First-principles data

Crystal, Space group, System, Functional, Remark, Result
MgGa2Se2Te2, #5, under biaxial strain of +2% in the (100) plane, r²SCAN+D3(BJ), -, softest optical mode frequency at q = 0 (negative if unstable) 63.27 1/cm; ε_∞ (isotropic average) 6.797; static refractive index n(0) averaged over directions 2.607
ordered Mg0.75Cd0.25Te, #115, -, r²SCAN+rVV10, without LO-TO splitting, highest phonon wavenumber at q = 0 (without LO–TO splitting) 286 1/cm
yttrium oxytungstate (011) surface, #19, "outermost layer half a layer of O, subsurface O, from the bulk band edges", HSE06, -, VBM depth below vacuum 7.25 eV
PbZrSiO5, #15, -, r²SCAN, -, electron effective mass 1.40 mₑ